crystal  symmetry  theory  result
trigonal Rb₃Ag₂HgCl₉  P-3m1, no. 164  r2SCAN+rVV10  interband ε2 (3 eV) 0.29; interband ε2 (5 eV) 0.32
monoclinic Sc₆SbAs₂Se₃  C2/m, no. 12  DFT (r2SCAN)  interband ε2 (0.5 eV) 34; interband ε2 (0.75 eV) 8.2; interband ε2 (1 eV) 5.1; interband ε2 (1.25 eV) 3.8; interband ε2 (1.5 eV) 4.8; interband ε2 (2 eV) 6.5
Hf2BiAs  R3m  DFT (r2SCAN)  interband ε2 (3 eV) 15; interband ε2 (5 eV) 11
orthorhombic Mg₃IrCu  Cmcm, no. 63  DFT (r2SCAN)  interband ε2 (3 eV) 10; interband ε2 (5 eV) 4.4
monoclinic Ca₂GaGe₃  Cm, no. 8  DFT (r2SCAN)  interband ε2 (0.5 eV) 52; interband ε2 (0.75 eV) 36; interband ε2 (1 eV) 25; interband ε2 (1.25 eV) 23; interband ε2 (1.5 eV) 26; interband ε2 (2 eV) 22
tetragonal CrRu₃Si₂  P4/mmm, no. 123  DFT (r2SCAN)  interband ε2 (3 eV) 23; interband ε2 (5 eV) 9.0
orthorhombic PdAl₃  Pnma, no. 62  DFT (r2SCAN)  interband ε2 (0.5 eV) 45; interband ε2 (0.75 eV) 25; interband ε2 (1 eV) 17; interband ε2 (1.25 eV) 18; interband ε2 (1.5 eV) 25; interband ε2 (2 eV) 27
tetragonal W₃Mo₄  I4/mmm, no. 139  DFT (r2SCAN)  interband ε2 (3 eV) 25; interband ε2 (5 eV) 26
Sr2NiIn2Sn4  I4/mmm  DFT (r2SCAN)  interband ε2 (0.5 eV) 87; interband ε2 (0.75 eV) 40; interband ε2 (1 eV) 32; interband ε2 (1.25 eV) 38; interband ε2 (1.5 eV) 32; interband ε2 (2 eV) 21
hexagonal La₃ZrSb₅  P6₃/mcm, no. 193  r2SCAN+rVV10  interband ε2 (3 eV) 15; interband ε2 (5 eV) 10
monoclinic Ta₈W₂Ru  C2/m, no. 12  DFT (r2SCAN)  interband ε2 (3 eV) 18; interband ε2 (5 eV) 15
orthorhombic Mg₂Ni₂Zn  Immm, no. 71  DFT (r2SCAN)  interband ε2 (0.5 eV) 66; interband ε2 (0.75 eV) 28; interband ε2 (1 eV) 22; interband ε2 (1.25 eV) 23; interband ε2 (1.5 eV) 21; interband ε2 (2 eV) 16
ZrNb2Ga  Cmcm  DFT (r2SCAN)  interband ε2 (3 eV) 15; interband ε2 (5 eV) 12
Mg14GaSn  Amm2  DFT (r2SCAN)  interband ε2 (3 eV) 3.8; interband ε2 (5 eV) 0.76
hexagonal magnesium germanide  P-62m, no. 189  DFT (r2SCAN)  interband ε2 (0.5 eV) 8.0; interband ε2 (0.75 eV) 2.4; interband ε2 (1 eV) 4.0; interband ε2 (1.25 eV) 8.3; interband ε2 (1.5 eV) 19; interband ε2 (2 eV) 29
orthorhombic BaAlAs₂  Immm, no. 71  r2SCAN+rVV10  interband ε2 (0.5 eV) 20; interband ε2 (0.75 eV) 9.1; interband ε2 (1 eV) 8.7; interband ε2 (1.25 eV) 5.3; interband ε2 (1.5 eV) 3.1; interband ε2 (2 eV) 5.4
La2MgPd4Si3  P-4m2  DFT (r2SCAN)  interband ε2 (0.5 eV) 86; interband ε2 (0.75 eV) 55; interband ε2 (1 eV) 25; interband ε2 (1.25 eV) 19; interband ε2 (1.5 eV) 15; interband ε2 (2 eV) 12
monoclinic CaCuGe₃  P2/m, no. 10  DFT (r2SCAN)  interband ε2 (3 eV) 18; interband ε2 (5 eV) 7.6
Tb3InN  Pm-3m  DFT (r2SCAN)  interband ε2 (0.5 eV) 0.01; interband ε2 (0.75 eV) 0.00; interband ε2 (1 eV) 0.20; interband ε2 (1.25 eV) 9.1; interband ε2 (1.5 eV) 15; interband ε2 (2 eV) 32
orthorhombic Cu₃TiTe₂Se₂  Cmm2, no. 35  DFT (r2SCAN)  interband ε2 (3 eV) 6.4; interband ε2 (5 eV) 5.2
AgPd3O6  Cmmm  DFT (r2SCAN)  interband ε2 (3 eV) 14; interband ε2 (5 eV) 5.5
tetragonal Ta₅Mo₄Rh  P4/mmm, no. 123  DFT (r2SCAN)  interband ε2 (3 eV) 18; interband ε2 (5 eV) 17
monoclinic Ca₃Pd₇As₄  C2/m, no. 12  DFT (r2SCAN)  interband ε2 (0.5 eV) 64; interband ε2 (0.75 eV) 40; interband ε2 (1 eV) 28; interband ε2 (1.25 eV) 20; interband ε2 (1.5 eV) 15; interband ε2 (2 eV) 14
tetragonal EuPb₂Bi  P4/mmm, no. 123  r2SCAN+rVV10  interband ε2 (0.5 eV) 92; interband ε2 (0.75 eV) 81; interband ε2 (1 eV) 57; interband ε2 (1.25 eV) 41; interband ε2 (1.5 eV) 31; interband ε2 (2 eV) 21